Simulation summary

NiIrP [F-43m] by r2SCAN → cell volume (12 atoms) 156.2 Å³
paramelaconite (Cu4O3) by r2SCAN+rVV10 → unit cell volume (28 atoms) 327.3 Å³
BiSbO4 [Cmmm] by PBE → cell volume 177.6 Å³, number of atoms in the cell 12
Sr2Ba2Mg2P2BiSb [Cm] by PET-MAD-S 1.6 (machine-learned potential) → cell volume V 658.4 Å³, number of atoms in the cell 20, volume per atom 32.92 Å³